{"formula": "BaCaTiGeO₆", "sg": "R3m", "xc": "r2SCAN", "unit cell volume (hexagonal axes) [Å³]": 698.4, "number of formula units Z": 6, "volume per atom [Å³]": 11.64}
{"formula": "YCu₄Zn₂", "sg": "I4/mmm", "xc": "PET-MAD-S 1.6 (machine-learned potential)", "unit cell volume (14 atoms) [Å³]": 202.2, "volume per atom [Å³]": 14.44}
{"formula": "alpha-SbO₂", "xc": "PET-MAD (a learned potential that was trained on r2SCAN), at its own relaxed structure and not DFT's", "unit cell volume (24 atoms) [Å³]": 313.2}
{"formula": "HgMgSe₂", "sg": "P3m1", "xc": "MACE-MPA-0 (machine-learned potential)", "unit cell volume [Å³]": 116.3, "number of atoms in the cell": 4}
{"formula": "K", "sg": "Im-3m", "xc": "PET-MAD-S 1.6 (machine-learned potential)", "unit cell volume [Å³]": 150.8, "number of atoms in the cell": 2}
{"formula": "layered perovskite Sr₂MoO₄", "sg": "I4/mmm", "xc": "PET-OMat-S (machine-learned potential)", "unit cell volume (14 atoms) [Å³]": 209.0}
{"formula": "In₂WO₄", "sg": "P3̄m1", "xc": "r2SCAN", "unit cell volume (14 atoms) [Å³]": 270.3}
{"formula": "NbOBr2Cl", "sg": "C2", "xc": "r2SCAN+rVV10", "unit cell volume [Å³]": 503.2, "number of atoms in the cell": 20, "volume per atom [Å³]": 25.16}
{"formula": "WMo₂Ni", "sg": "I4/mmm", "xc": "r2SCAN", "unit cell volume (Z = 2) [Å³]": 116.2}
{"formula": "zinc-blende BeSe", "sg": "F-43m", "xc": "r2SCAN+rVV10", "unit cell volume (Z = 4) [Å³]": 137.3, "volume per atom [Å³]": 17.16}
{"formula": "GeBi₂Te₄", "sg": "R3̄m", "xc": "r2SCAN+rVV10", "unit cell volume (hexagonal axes, Z = 3) [Å³]": 681.7}
{"formula": "Cu4Ga4Si7P12S4", "sg": "P-4", "xc": "HSE06", "unit cell volume [Å³]": 582.8, "number of atoms in the cell": 31}
{"formula": "CaScTaIr₂", "sg": "I4̄m2", "xc": "r2SCAN+rVV10", "unit cell volume (Z = 2) [Å³]": 207.1, "volume per atom [Å³]": 20.71}
{"formula": "Al₄GaN₄As", "sg": "I4̄m2", "xc": "r2SCAN+rVV10", "unit cell volume [Å³]": 248.6, "number of formula units Z": 2}
{"formula": "NbPt₂SSe₅", "sg": "P3m1", "xc": "rev-vdW-DF2", "unit cell volume [Å³]": 191.2, "number of formula units Z": 1}
{"formula": "HfP₂", "sg": "P6/mmm", "xc": "HSE06", "unit cell volume [Å³]": 47.88, "number of formula units Z": 1}